Simulation summary

Q: What does PBEsol + SOC give for Ni$_{3}$Sn (space group P6$_{3}$/mmc)?
A: The phonon energy at 50% accumulation of the 77 K electrical resistivity is 17 meV.

Q: What does r²SCAN give for ErNiGa$_{4}$ (space group Cmcm)?
A: The phonon energy at 50% accumulation of the 77 K electrical resistivity is 11 meV.

Task: estimate the r²SCAN result for cubic Laves phase CaAl$_{2}$.
Answer: phonon energy at 50% accumulation of the 77 K electrical resistivity 23 meV

Q: What does r²SCAN give for TiMo4 (space group R-3m)?
A: The phonon energy at 50% accumulation of the 77 K electrical resistivity is 23 meV.

Q: What does r²SCAN give for A15 Mo3Al (space group Pm-3n)?
A: The phonon energy at 50% accumulation of the 77 K electrical resistivity is 23 meV.

Task: estimate the r²SCAN result for Ag3BiSe4 (space group I-42m).
Answer: phonon energy at 50% accumulation of the 77 K electrical resistivity 4.2 meV

Task: estimate the r²SCAN result for B2 TiOs.
Answer: phonon energy at 50% accumulation of the 77 K electrical resistivity 20 meV

Q: What does r²SCAN give for Cu2Al3 (space group P-3m1)?
A: The phonon energy at 50% accumulation of the 77 K electrical resistivity is 16 meV.

Task: estimate the r²SCAN result for Sc3S4 (space group C2/m).
Answer: phonon energy at 50% accumulation of the 77 K electrical resistivity 20 meV

Q: What does r²SCAN give for LaCuGe$_{2}$ (space group Cmcm)?
A: The phonon energy at 50% accumulation of the 77 K electrical resistivity is 10 meV.

Task: estimate the PBEsol + SOC result for ZrSiTe (space group P4/nmm).
Answer: phonon energy at 50% accumulation of the 77 K electrical resistivity 13 meV

Q: What does PBEsol + SOC give for HfTiB4 (space group P6/mmm)?
A: The phonon energy at 50% accumulation of the 77 K electrical resistivity is 22 meV.

Task: estimate the r²SCAN result for Ca$_{2}$NiPdZn (space group Imm2).
Answer: phonon energy at 50% accumulation of the 77 K electrical resistivity 12 meV

Q: What does r²SCAN give for Ti$_{2}$SbP (space group P6$_{3}$/mmc)?
A: The phonon energy at 50% accumulation of the 77 K electrical resistivity is 24 meV.

Task: estimate the PBEsol + SOC result for W2C (space group P-31m).
Answer: phonon energy at 50% accumulation of the 77 K electrical resistivity 13 meV

Q: What does PBEsol + SOC give for PaPt$_{3}$ (space group P6$_{3}$/mmc)?
A: The phonon energy at 50% accumulation of the 77 K electrical resistivity is 9.4 meV.

Task: estimate the r²SCAN result for Sr$_{2}$Pt$_{2}$Cu (space group Immm).
Answer: phonon energy at 50% accumulation of the 77 K electrical resistivity 9.5 meV

Q: What does r²SCAN give for YbIn$_{2}$ (space group P6$_{3}$/mmc)?
A: The phonon energy at 50% accumulation of the 77 K electrical resistivity is 8.9 meV.

Q: What does r²SCAN give for MgPt$_{3}$ (space group Pm$\bar{3}$m)?
A: The phonon energy at 50% accumulation of the 77 K electrical resistivity is 12 meV.

Task: estimate the r²SCAN result for LaNi2In (space group Pmma).
Answer: phonon energy at 50% accumulation of the 77 K electrical resistivity 9.5 meV

Task: estimate the r²SCAN result for PrPdCd (space group P$\bar{6}$2m).
Answer: phonon energy at 50% accumulation of the 77 K electrical resistivity 9.6 meV

Q: What does r²SCAN give for Ba2Mg17 (space group R-3m)?
A: The phonon energy at 50% accumulation of the 77 K electrical resistivity is 15 meV.